Computed values

Calculations on C10H6Cl6CoN2 (P-4b2, #117) with r2SCAN+rVV10 yield a 3d-projected electron count per Co site in the occupied bands of 7.3, a centre of gravity of the occupied Co 3d states with respect to the top of the valence band of -1.96 eV, a 2p-projected electron count per C site in the occupied bands of 2.7, a centre of gravity of the occupied C 2p states with respect to the top of the valence band of -6.06 eV, a 2p-projected electron count per N site in the occupied bands of 3.5 and a centre of gravity of the occupied N 2p states with respect to the top of the valence band of -5.26 eV. With r2SCAN+rVV10, we obtain for MgInBi (F-43m, #216) a 5s-projected electron count per In site in the occupied bands of 1.7, a band center ε_5s − E_F of occupied In states of -4.86 eV, a 5p-projected electron count per In site in the occupied bands of 1.9, a 6s-projected electron count per Bi site in the occupied bands of 1.8, a band center ε_6s − E_F of occupied Bi states of -10.98 eV and a 6p-projected electron count per Bi site in the occupied bands of 3.7. Calculations on Ag2ZrTe3 (P2_1/m, #11) with r2SCAN+rVV10 yield a 4d-projected electron count per Ag site in the occupied bands of 9.8, a centre of gravity of the occupied Ag 4d states with respect to the top of the valence band of -4.99 eV, a 4d-projected electron count per Zr site in the occupied bands of 3.0, a centre of gravity of the occupied Zr 4d states with respect to the top of the valence band of -2.81 eV, a 5s-projected electron count per Te site in the occupied bands of 1.8 and a centre of gravity of the occupied Te 5s states with respect to the top of the valence band of -11.39 eV. Calculations on La6IrTe5 (C2/m) with r2SCAN+rVV10 yield a 5d-projected electron count per La site in the occupied bands of 2.1, a band center ε_5d − E_F of occupied La states of -2.78 eV, a 4f-projected electron count per La site in the occupied bands of 0.2, a band center ε_4f − E_F of occupied La states of -2.34 eV, a 5d-projected electron count per Ir site in the occupied bands of 7.9 and a band center ε_5d − E_F of occupied Ir states of -2.75 eV. With r2SCAN+U+rVV10, we obtain for C8H18Cl3FeN2O6 (C2) a 2p-projected electron count per C site in the occupied bands of 2.6, a centre of gravity of the occupied C 2p states with respect to the top of the valence band of -5.26 eV, a 2p-projected electron count per O site in the occupied bands of 4.8, a centre of gravity of the occupied O 2p states with respect to the top of the valence band of -3.77 eV, a 3p-projected electron count per Cl site in the occupied bands of 5.6 and a centre of gravity of the occupied Cl 3p states with respect to the top of the valence band of -0.94 eV. With r2SCAN+U+rVV10, we obtain for RbMnVCl6 (C2, #5) a 4p-projected electron count per Rb site in the occupied bands of 6.0, a centre of gravity of the occupied Rb 4p states with respect to the top of the valence band of -9.40 eV, a 3d-projected electron count per Mn site in the occupied bands of 5.2, a centre of gravity of the occupied Mn 3d states with respect to the top of the valence band of -2.75 eV, a 3d-projected electron count per V site in the occupied bands of 3.4 and a centre of gravity of the occupied V 3d states with respect to the top of the valence band of -1.96 eV. With r2SCAN, we obtain for Ba2Ir2Ga5 (P4/mmm) a 4p-projected electron count per Ga site in the occupied bands of 2.2 and a band center ε_4p − E_F of occupied Ga states of -2.96 eV. With r2SCAN+rVV10, we obtain for C12H14N2O10U (P-1, #2) a 2p-projected electron count per N site in the occupied bands of 3.6, a centre of gravity of the occupied N 2p states with respect to the top of the valence band of -3.22 eV, a 1s-projected electron count per H site in the occupied bands of 0.5, a centre of gravity of the occupied H 1s states with respect to the top of the valence band of -5.61 eV, a 6d-projected electron count per U site in the occupied bands of 1.7 and a centre of gravity of the occupied U 6d states with respect to the top of the valence band of -3.69 eV. With r2SCAN, we obtain for Mg4Co2In5 (P2/m, #10) a 3d-projected electron count per Co site in the occupied bands of 8.0, a band center ε_3d − E_F of occupied Co states of -2.06 eV, a 5s-projected electron count per In site in the occupied bands of 1.4, a band center ε_5s − E_F of occupied In states of -5.38 eV, a 5p-projected electron count per In site in the occupied bands of 2.5 and a band center ε_5p − E_F of occupied In states of -3.13 eV. With r2SCAN+rVV10, we obtain for CrSnSe3 (P2_1/m, #11) a 3d-projected electron count per Cr site in the occupied bands of 4.7, a band center ε_3d − E_F of occupied Cr states of -2.45 eV, a 5s-projected electron count per Sn site in the occupied bands of 1.6, a band center ε_5s − E_F of occupied Sn states of -6.79 eV, a 5p-projected electron count per Sn site in the occupied bands of 1.9 and a 4p-projected electron count per Se site in the occupied bands of 4.5. Calculations on PbHfGeO5 (C2/c, #15) with r2SCAN yield a 4s-projected electron count per Ge site in the occupied bands of 0.5, a centre of gravity of the occupied Ge 4s states with respect to the top of the valence band of -7.49 eV, a 4p-projected electron count per Ge site in the occupied bands of 1.0, a centre of gravity of the occupied Ge 4p states with respect to the top of the valence band of -4.56 eV, a 2p-projected electron count per O site in the occupied bands of 5.0 and a centre of gravity of the occupied O 2p states with respect to the top of the valence band of -2.73 eV. With r2SCAN+rVV10, we obtain for LiAgYCl5 (C2/c) a 4d-projected electron count per Ag site in the occupied bands of 9.9, a centre of gravity of the occupied Ag 4d states with respect to the top of the valence band of -1.68 eV, a 4d-projected electron count per Y site in the occupied bands of 1.6, a 3p-projected electron count per Cl site in the occupied bands of 5.5 and a centre of gravity of the occupied Cl 3p states with respect to the top of the valence band of -2.53 eV. With r2SCAN+rVV10, we obtain for C6H12N6O9Pb (P-1, #2) a 2p-projected electron count per O site in the occupied bands of 4.6, a centre of gravity of the occupied O 2p states with respect to the top of the valence band of -3.38 eV, a 2p-projected electron count per N site in the occupied bands of 3.2, a centre of gravity of the occupied N 2p states with respect to the top of the valence band of -5.97 eV, a 1s-projected electron count per H site in the occupied bands of 0.6 and a centre of gravity of the occupied H 1s states with respect to the top of the valence band of -6.63 eV. Calculations on La4CuAu3 (Pmm2, #25) with r2SCAN yield a 5d-projected electron count per Au site in the occupied bands of 9.5 and a band center ε_5d − E_F of occupied Au states of -5.07 eV. Calculations on MnV(PO4)2 (P1, #1) with r2SCAN+U yield a 3d-projected electron count per Mn site in the occupied bands of 5.0, a centre of gravity of the occupied Mn 3d states with respect to the top of the valence band of -3.52 eV, a 3d-projected electron count per V site in the occupied bands of 3.0, a centre of gravity of the occupied V 3d states with respect to the top of the valence band of -3.77 eV, a 3p-projected electron count per P site in the occupied bands of 1.0 and a centre of gravity of the occupied P 3p states with respect to the top of the valence band of -6.82 eV. Calculations on LiAg2IBr6 (P1) with r2SCAN+rVV10 yield a 4d-projected electron count per Ag site in the occupied bands of 9.9, a centre of gravity of the occupied Ag 4d states with respect to the top of the valence band of -2.54 eV, a 5p-projected electron count per I site in the occupied bands of 4.3, a centre of gravity of the occupied I 5p states with respect to the top of the valence band of -4.14 eV, a 4p-projected electron count per Br site in the occupied bands of 5.4 and a centre of gravity of the occupied Br 4p states with respect to the top of the valence band of -2.44 eV. Calculations on Mg7(HAsO4)4(AsO4)2 (P-1, #2) with r2SCAN yield a 2p-projected electron count per O site in the occupied bands of 5.1 and a centre of gravity of the occupied O 2p states with respect to the top of the valence band of -2.40 eV. Calculations on Ni5SnP (P4/mmm) with r2SCAN yield a 3d-projected electron count per Ni site in the occupied bands of 8.9, a band center ε_3d − E_F of occupied Ni states of -2.26 eV, a 5s-projected electron count per Sn site in the occupied bands of 1.4, a band center ε_5s − E_F of occupied Sn states of -9.07 eV, a 5p-projected electron count per Sn site in the occupied bands of 3.1 and a band center ε_5p − E_F of occupied Sn states of -4.69 eV. Calculations on CaMg3Ag4 (P4/mmm, #123) with r2SCAN yield a 4d-projected electron count per Ag site in the occupied bands of 9.9 and a band center ε_4d − E_F of occupied Ag states of -5.21 eV. With r2SCAN, we obtain for Sr2Pd3GaGe4 (P-4m2, #115) a 4s-projected electron count per Ge site in the occupied bands of 1.5, a band center ε_4s − E_F of occupied Ge states of -8.58 eV, a 4p-projected electron count per Ge site in the occupied bands of 3.0 and a band center ε_4p − E_F of occupied Ge states of -3.01 eV. With r2SCAN, we obtain for Ir4Zn5Ga (C2/m, #12) a 5d-projected electron count per Ir site in the occupied bands of 8.4, a band center ε_5d − E_F of occupied Ir states of -2.82 eV, a 3d-projected electron count per Zn site in the occupied bands of 10, a band center ε_3d − E_F of occupied Zn states of -7.55 eV, a 4s-projected electron count per Ga site in the occupied bands of 1.2 and a band center ε_4s − E_F of occupied Ga states of -8.13 eV. Calculations on Ca2Rh4AlSi3 (P-4m2, #115) with r2SCAN yield a 4d-projected electron count per Rh site in the occupied bands of 8.5, a band center ε_4d − E_F of occupied Rh states of -3.16 eV, a 3p-projected electron count per Al site in the occupied bands of 2.1, a band center ε_3p − E_F of occupied Al states of -3.77 eV, a 3p-projected electron count per Si site in the occupied bands of 2.9 and a band center ε_3p − E_F of occupied Si states of -3.79 eV. Calculations on LaRh3GaB (Cmcm, #63) with r2SCAN yield a 4s-projected electron count per Ga site in the occupied bands of 1.2, a band center ε_4s − E_F of occupied Ga states of -6.76 eV, a 4p-projected electron count per Ga site in the occupied bands of 2.1, a band center ε_4p − E_F of occupied Ga states of -2.75 eV, a 2p-projected electron count per B site in the occupied bands of 2.2 and a band center ε_2p − E_F of occupied B states of -4.56 eV. Calculations on LaSc2In3 (P4/mmm, #123) with r2SCAN yield a 5s-projected electron count per In site in the occupied bands of 1.2, a band center ε_5s − E_F of occupied In states of -5.81 eV, a 5p-projected electron count per In site in the occupied bands of 2.3 and a band center ε_5p − E_F of occupied In states of -2.32 eV.